Computed values

IrPd2In4 (space group I4/mmm); r²SCAN; permittivity at 633 nm (ε1) 0.00; permittivity at 633 nm (ε2) 9.6
Ga2BN3 (space group Imm2); WC; lowest optical phonon at the zone centre (negative if imaginary) 175.2 cm⁻¹
KMgCl3 (space group P4/mbm), hole transport; r2SCAN + spin-orbit coupling; highest power factor over relaxation time (300 K) 18 ×10¹⁰ W/(m K² s); highest power factor over relaxation time (600 K) 35 ×10¹⁰ W/(m K² s); highest power factor over relaxation time (900 K) 47 ×10¹⁰ W/(m K² s)
RbLiGeF6 (space group P312), in the unit cell of CsLiGeF6; SOGGA11; mean electronic relative permittivity 1.780; long-wavelength refractive index (mean over directions) 1.334; birefringence (extraordinary less ordinary index) -0.002